DFT results

* rhombohedral ordered Mg0.8Zn0.2Te (space group #160): SevenNet-l3i5 (machine-learned potential) lowest zone-center optical phonon frequency (negative if imaginary) 24.95 1/cm
* trigonal SrMgCu2Zn2 (space group #164), fixed SrMgAu2Zn2 cell: PET-OMat-S (machine-learned potential) lowest zone-center optical phonon frequency (negative if imaginary) 64.14 1/cm
* orthorhombic In2Au4SbBi (space group #69): DFT-r2SCAN lowest zone-center optical phonon frequency (negative if imaginary) 26.22 1/cm
* trigonal As2Se3 (space group #164): optB86b-vdW lowest zone-center optical phonon frequency (negative if imaginary) 65.73 1/cm
* trigonal Pb2CdI6 (space group #162), (0001) plane strained biaxially by -0.75%: PET-OMAD-S+D3(BJ) (machine-learned potential) lowest zone-center optical phonon frequency (negative if imaginary) 12.77 1/cm
* cubic Mo3Rh (space group #223): DFT-PBEsol lowest zone-center optical phonon frequency (negative if imaginary) 102.9 1/cm
* monoclinic NbTiWSi6 (space group #3): DFT-PBEsol lowest zone-center optical phonon frequency (negative if imaginary) 138.5 1/cm, e-ph coupling constant 0.356, mean free path of electrons at 300 K 7.822 nm
* PbSi2CGe2 (space group P3m1): HISS lowest zone-center optical phonon frequency (negative if imaginary) 66.19 1/cm
* rhombohedral W2NiAl3 (space group #166), [0001] axis strained uniaxially by -4.5%: DFT-HSE06 lowest zone-center optical phonon frequency (negative if imaginary) 115.5 1/cm
* monoclinic Sn3S2BrCl (space group #8), fixed Pb3S2BrCl cell: DFT-r2SCAN lowest zone-center optical phonon frequency (negative if imaginary) 28.16 1/cm
* orthorhombic Hf3CO2 (space group #71): DFT-PBEsol lowest zone-center optical phonon frequency (negative if imaginary) 63.37 1/cm
* tetragonal Cs2MnCl4Br2 (space group #139): PET-OMat-S (machine-learned potential) lowest zone-center optical phonon frequency (negative if imaginary) 34.48 1/cm
* RbInSe (space group Cmcm), +2% uniaxial strain along [010], other dimensions held: DFT-r2SCAN lowest zone-center optical phonon frequency (negative if imaginary) 44.22 1/cm
* orthorhombic MnP (space group #63): DFT-r2SCAN lowest zone-center optical phonon frequency (negative if imaginary) -128.1 1/cm
* cubic ordered Ta0.5Nb0.5Cr2 (space group #216), fixed HfNbCr4 cell: MACE-MPA-0 (machine-learned potential) lowest zone-center optical phonon frequency (negative if imaginary) 116.2 1/cm
* hexagonal Sc3RuGa2Al3 (space group #189): DFT-PBEsol lowest zone-center optical phonon frequency (negative if imaginary) 134.5 1/cm, phonon-limited in-plane resistivity ρab at 300 K 29.52 μΩ-cm, ρph(300 K) along c 23.75 μΩ-cm, e-ph coupling constant 0.265, mean free path of electrons at 300 K 7.402 nm